DFT results

Within r²SCAN, GaNaGeSe3S (space group P1) is found to have a volume of the unit cell (7 atoms) of 188.7 Å³ and a volume per atom of 26.96 Å³.